First-principles data

zinc-blende gallium mononitride (F4̄3m, no. 216); PBEsol; unit cell volume (Z = 4): 90.91 Å³
InCu₂Tb₂ (P4/mbm, no. 127); r²SCAN; unit-cell volume: 210.8 Å³; number of atoms in the cell: 10
LiGaGeSiN4 (I-4); r2SCANh; unit cell volume: 164.5 Å³; number of formula units Z: 2
InCs₇As₈S₁₆ (P1, no. 1); r2SCAN+rVV10; conventional cell volume (32 atoms): 957.1 Å³; volume per atom: 29.91 Å³
Ni₃S₈ (R3̄, no. 148); r²SCAN; volume of the unit cell (hexagonal axes): 534.9 Å³; number of formula units Z: 3
ReAuN₂ (R3̄m, no. 166); r²SCAN; volume of the conventional unit cell (hexagonal axes, Z = 3): 142.3 Å³
YHfPt4Ga2 (P-6m2); PBEsol; cell volume (8 atoms): 140.4 Å³; volume per atom: 17.54 Å³
Ir₅RuB₄ (C2/m, no. 12); r²SCAN; unit cell volume (Z = 2): 232.0 Å³; volume per atom: 11.60 Å³
NiBaSb₂ (Pmma, no. 51); r²SCAN; conventional cell volume: 251.3 Å³; number of atoms in the cell: 8; volume per atom: 31.41 Å³
Pd₂FeLi (Fm3̄m, no. 225); PBE; volume of the conventional unit cell: 220.2 Å³; number of formula units Z: 4; volume per atom: 13.76 Å³
MoNi3 (Pm-3n); EAM (force field); cell volume (Z = 2): 100.3 Å³; volume per atom: 12.54 Å³
Ag₃Ni₂La (P6/mmm, no. 191); r²SCAN; unit cell volume: 108.5 Å³; number of formula units Z: 1
In₂YCsI₅Br (P1, no. 1); r²SCAN; unit cell volume: 485.6 Å³; number of atoms in the cell: 10
Be₂LaH₇ (Cm, no. 8); r²SCAN; volume of the conventional unit cell (20 atoms): 173.4 Å³
FeCuCaP₂ (I4̄m2, no. 119); PBEsol (remark: not the ground state); unit cell volume: 144.2 Å³; number of formula units Z: 2; volume per atom: 14.42 Å³
TaNbO2Br4I2 (Cm); HSE06+D3(BJ); volume of the conventional unit cell (20 atoms): 534.8 Å³
WMgS₄ (P2/c, no. 13); r²SCAN; unit-cell volume: 246.2 Å³; number of formula units Z: 2
antimony selenide iodide (P6₃mc, no. 186); HSE06+D3; cell volume V: 198.7 Å³; number of formula units Z: 2; volume per atom: 33.12 Å³
ZrTi2Pt2NiGe3 (Cm); PET-OMat-S+D3(BJ) (machine-learned potential); cell volume (Z = 2): 308.2 Å³
purple gold (AuAl₂); WC; cell volume V: 220.6 Å³; number of formula units Z: 4
Ta₃Hg₂Se₆ (P3m1, no. 156); PBEsol; cell volume (11 atoms): 250.7 Å³; volume per atom: 22.79 Å³
TaCN3 (Cmc21); r2SCAN+rVV10; unit-cell volume: 212.8 Å³; number of atoms in the cell: 20
WO3 (Pbcm); HSE06; cell volume (32 atoms): 443.8 Å³
AlIn₆BN₂P₆ (Imm2, no. 44); PBE; unit cell volume: 667.4 Å³; number of formula units Z: 2; volume per atom: 20.86 Å³